Simulation summary

## Sr3Ca2Pt4Zn2P6 (space group P-3m1)
r²SCAN results
ratio of the middle to the lowest plasma frequency: 17.8